According to r²SCAN+rVV10, CaSnS<sub>2</sub> (P2<sub>1</sub>/m, monoclinic) has a heat capacity at 50 K and constant volume of 29.2 J/(mol K), a heat capacity at 100 K and constant volume of 62.4 J/(mol K), a heat capacity at 200 K and constant volume of 87.2 J/(mol K), a heat capacity at 298 K and constant volume of 93.6 J/(mol K), a heat capacity at 600 K and constant volume of 98.4 J/(mol K) and a heat capacity at 1000 K and constant volume of 99.2 J/(mol K).

According to r²SCAN+rVV10, Sn<sub>2</sub>WO<sub>5</sub> (P2<sub>1</sub>/c, monoclinic) has a heat capacity at 50 K and constant volume of 40.8 J/(mol K), a heat capacity at 100 K and constant volume of 80.8 J/(mol K), a heat capacity at 200 K and constant volume of 131.2 J/(mol K), a heat capacity at 298 K and constant volume of 156.8 J/(mol K), a heat capacity at 600 K and constant volume of 185.6 J/(mol K) and a heat capacity at 1000 K and constant volume of 194.4 J/(mol K).

According to r²SCAN+U+rVV10, CdCl2-type CoCl<sub>2</sub> (R-3m, rhombohedral) has a heat capacity at 50 K and constant volume of 17.1 J/(mol K), a heat capacity at 100 K and constant volume of 43.2 J/(mol K), a heat capacity at 200 K and constant volume of 63.9 J/(mol K), a heat capacity at 298 K and constant volume of 69.6 J/(mol K), a heat capacity at 600 K and constant volume of 73.5 J/(mol K) and a heat capacity at 1000 K and constant volume of 74.4 J/(mol K). As measured, CoCl2 (R-3m) has a heat capacity of 78.49 J/(mol K) (298 K).

According to r²SCAN+rVV10, ordered CdTe<sub>0.2</sub>S<sub>0.8</sub> (R3m, rhombohedral) has a heat capacity at 50 K and constant volume of 19.2 J/(mol K), a heat capacity at 100 K and constant volume of 32.6 J/(mol K), a heat capacity at 200 K and constant volume of 43.6 J/(mol K), a heat capacity at 298 K and constant volume of 46.8 J/(mol K), a heat capacity at 600 K and constant volume of 49.0 J/(mol K) and a heat capacity at 1000 K and constant volume of 49.6 J/(mol K).

According to r2SCAN, BaBi<sub>2</sub>Ga<sub>2</sub>O<sub>7</sub> (C2, monoclinic) has a heat capacity at 50 K and constant volume of 73 J/(mol K), a heat capacity at 100 K and constant volume of 133 J/(mol K), a heat capacity at 200 K and constant volume of 202 J/(mol K), a heat capacity at 298 K and constant volume of 240 J/(mol K), a heat capacity at 600 K and constant volume of 281 J/(mol K) and a heat capacity at 1000 K and constant volume of 292 J/(mol K).

According to r²SCAN+rVV10, kesterite AgCuZnSnSe<sub>4</sub> has a heat capacity at 50 K and constant volume of 80.8 J/(mol K), a heat capacity at 100 K and constant volume of 142.4 J/(mol K), a heat capacity at 200 K and constant volume of 181.6 J/(mol K), a heat capacity at 298 K and constant volume of 191.2 J/(mol K), a heat capacity at 600 K and constant volume of 197.6 J/(mol K) and a heat capacity at 1000 K and constant volume of 198.4 J/(mol K).

At the r2SCAN level, Gd<sub>4</sub>B<sub>4</sub>O<sub>11</sub>F<sub>2</sub> (C2/c, monoclinic) shows a heat capacity at 50 K and constant volume of 57 J/(mol K), a heat capacity at 100 K and constant volume of 145 J/(mol K), a heat capacity at 200 K and constant volume of 269 J/(mol K), a heat capacity at 298 K and constant volume of 344 J/(mol K), a heat capacity at 600 K and constant volume of 454 J/(mol K) and a heat capacity at 1000 K and constant volume of 494 J/(mol K).

According to r2SCAN, Sr3Pd2O6 (C2/c) has a heat capacity at 50 K and constant volume of 42 J/(mol K), a heat capacity at 100 K and constant volume of 106 J/(mol K), a heat capacity at 200 K and constant volume of 186 J/(mol K), a heat capacity at 298 K and constant volume of 224 J/(mol K), a heat capacity at 600 K and constant volume of 260 J/(mol K) and a heat capacity at 1000 K and constant volume of 268 J/(mol K).

At the r2SCAN level, Sc<sub>2</sub>CoSi<sub>2</sub> (C2/m, monoclinic) shows a heat capacity at 50 K and constant volume of 13.5 J/(mol K), a heat capacity at 100 K and constant volume of 52.5 J/(mol K), a heat capacity at 200 K and constant volume of 95.5 J/(mol K), a heat capacity at 298 K and constant volume of 109.5 J/(mol K), a heat capacity at 600 K and constant volume of 120.5 J/(mol K) and a heat capacity at 1000 K and constant volume of 123.0 J/(mol K).

According to r2SCAN, AgTaS3 (Cmcm) has a heat capacity at 50 K and constant volume of 31.5 J/(mol K), a heat capacity at 100 K and constant volume of 63.0 J/(mol K), a heat capacity at 200 K and constant volume of 99.5 J/(mol K), a heat capacity at 298 K and constant volume of 112.0 J/(mol K), a heat capacity at 600 K and constant volume of 121.5 J/(mol K) and a heat capacity at 1000 K and constant volume of 123.5 J/(mol K).

At the r2SCAN level, CuCoAlSe4 (P4122) shows a heat capacity at 50 K and constant volume of 42.7 J/(mol K), a heat capacity at 100 K and constant volume of 104.3 J/(mol K), a heat capacity at 200 K and constant volume of 150.5 J/(mol K), a heat capacity at 298 K and constant volume of 163.1 J/(mol K), a heat capacity at 600 K and constant volume of 171.5 J/(mol K) and a heat capacity at 1000 K and constant volume of 173.6 J/(mol K).

According to r²SCAN+U, Ni<sub>4</sub>TiGeO<sub>8</sub> (F-43m, cubic) has a heat capacity at 50 K and constant volume of 22 J/(mol K), a heat capacity at 100 K and constant volume of 90 J/(mol K), a heat capacity at 200 K and constant volume of 203 J/(mol K), a heat capacity at 298 K and constant volume of 262 J/(mol K), a heat capacity at 600 K and constant volume of 322 J/(mol K) and a heat capacity at 1000 K and constant volume of 339 J/(mol K).